r2SCAN+rVV10 shifted to the HSE06 gap run on orthorhombic K2CuMgBr5 (space group #36) finished: photon energy at which the direct absorption coefficient reaches 1 μm⁻¹ = 3.80 eV, theoretical absorption edge offset above Eg = 0.33 eV, photon energy at which the direct absorption coefficient reaches 10 μm⁻¹ = 6.15 eV, direct contribution to the absorption coefficient at 589 nm = 0.00 per μm, limiting efficiency of a 0.5-micrometre-thick solar cell based on the direct absorption spectrum = 0.6 %
r²SCAN run on orthorhombic Pd2Te (space group #62), (010) surface plane finished: surface energy γ = 0.3 J/m2
r²SCAN run on orthorhombic Ru3CoAgAl4 (space group #42), +1.2% biaxial strain in the (001) plane finished: first-shell Co bond distance (max.) = 3.136 Å, relative change in the (001) interplanar spacing = -1.620 %
r²SCAN run on tetragonal TaPd9In2 (space group #123) finished: Ta 5d partial density of states at the Fermi level per eV per Ta atom = 0.33, Pd 4d partial density of states at the Fermi level per eV per Pd atom = 0.17, In 5s partial density of states at the Fermi level per eV per In atom = 0.094, In 5p partial density of states at the Fermi level per eV per In atom = 0.15
r²SCAN run on tetragonal Be3Hf2O7 (space group #113) finished: formation enthalpy = -3.3 eV atom⁻¹
r2SCAN+rVV10 with HSE06 band edges run on I-42d SiO2(001) on Fd-3m Ge(111) finished: valence band offset of SiO2 with respect to Ge = -4.14 eV, conduction band offset of SiO2 with respect to Ge = 3.02 eV
r2SCAN with spin–orbit coupling run on rhombohedral GaAlO2 (space group #166), positive charge carriers (holes) (remark: The undoped crystal's own electrons and holes change the coefficient by 10 μV/K or more up to 10¹⁹ per cm³ at 300 K, up to 10²⁰ at 600 K and up to 10²⁰ at 900 K, and the second set's often at heavier doping and lower temperature too. Those values hang on the overlap, and on giving electrons and holes the same relaxation time. r2SCAN can close a real gap. HSE06 gives these bands a gap of 0.08 eV) finished: S at carrier concentration 1e+18 cm⁻³ and T = 600 K = 56 μV/K, S at carrier concentration 1e+19 cm⁻³ and T = 600 K = 61 μV/K, S at carrier concentration 1e+20 cm⁻³ and T = 600 K = 61 μV/K
r²SCAN run on CaScZnGa (space group F-43m) finished: average Bader volume of Ca = 13.4 Å³, average Bader volume of Sc = 13.9 Å³, average Bader volume of Zn = 26.0 Å³, average Bader volume of Ga = 30.8 Å³
r2SCAN with spin–orbit coupling run on orthorhombic CsAg2Br2Cl (space group #63) finished: VB split-off energy = 0.16 eV, valence-band spin splitting = 0.00 meV, spin-splitting parameter α of the valence band = 0.00 eV Å, CB spin splitting = 0.00 meV, CB spin-splitting coefficient α = 0.00 eV Å
r²SCAN run on cubic VPd3 (space group #221), at 600 K (remark: metallic, and in good metals electrons carry most of the heat; by PBEsol, their part is 22 W/(m K) at 300 K; the lattice part leaves out scattering by electrons, so may be too high) finished: lattice contribution to the thermal conductivity = 2.7 W/(m·K), isotope-pure lattice thermal conductivity (LTC) = 2.7 W/(m·K), lattice thermal conductivity at a crystallite size of 100 nm = 2.4 W/(m·K), lattice contribution to the thermal diffusivity = 0.94 mm²/s, CV per unit volume = 2.81 MJ/(m³ K), heat-capacity-weighted anharmonic phonon linewidth as a percentage of frequency = 3.8
r2SCAN+U run on Sr2AgCuF8 (space group P-1) finished: volume = 15 Å3/atom
r²SCAN run on hexagonal Ti4SnC2Se (space group #187) finished: DOS at EF with SOC = 0.42 per eV per atom
r²SCAN run on monoclinic Sr3B6O11F2 (space group #4) finished: ⟨q_Bader⟩(Sr) = 1.71 e, ⟨q_Bader⟩(B) = 2.43 e, ⟨q_Bader⟩(O) = -1.64 e, ⟨q_Bader⟩(F) = -0.86 e
r2SCAN+rVV10 run on tetragonal La2SbO (space group #129) finished: volume = 26 Å3/atom
r²SCAN run on trigonal Ag7Au3Al (space group #156) finished: Ag 4d partial density of states at the Fermi level per eV per Ag atom = 0.050, Au 5d partial density of states at the Fermi level per eV per Au atom = 0.089, Al 3p partial density of states at the Fermi level per eV per Al atom = 0.66
GGA-PBEsol run on hexagonal TaWGe (space group #189), (10-10) surface plane, 18.3 Å film finished: E_vac − EF = 4.6 eV
GGA-PBEsol run on tetragonal Fe2Co (space group #139) finished: net spin moment = 2.3 μB/atom
r²SCAN run on MgAu2Ge (space group P21/m) finished: interband imaginary permittivity ε″ at 3 eV = 11, interband imaginary permittivity ε″ at 5 eV = 4.1
r2SCAN+rVV10 run on orthorhombic Sr3In2As4 (space group #58) finished: hole effective mass along c = 0.33 m_0, hole effective mass along the b axis = 0.60 m_0, hole eff. mass (a direction) = 0.80 m_0
r²SCAN run on orthorhombic ScHfNi2Ga4 (space group #38) finished: density of states at the Fermi energy = 0.23 per eV per atom
r2SCAN with HSE06 band edges run on α-MgSO4, Sc_Mg finished: charge-state transition level (1+/1-) referenced to the VBM = 5.29 eV, charge-state transition level (1+/1-) under the CBM = 2.50 eV, charge-state transition level (1-/3-) referenced to the VBM = 7.18 eV, charge-state transition level (1-/3-) under the CBM = 0.61 eV
HSE06 with independent particles, at long wavelengths run on rhombohedral YCu3Se3 (space group #148) finished: zero-frequency IPA birefringence from the HSE06 band structure = 0.108, independent-particle refractive index n(λ → ∞) from the HSE06 band structure = 2.84
r²SCAN run on monoclinic Lu3CuO5 (space group #11) finished: formation enthalpy = -3.2 eV atom⁻¹
r2SCAN+rVV10 run on gamma-Sn3N4 finished: shear modulus G = 108 GPa, Young's modulus (Y) = 272 GPa; vs observed: shear modulus 64 GPa (γ, spinel, nanoindentation)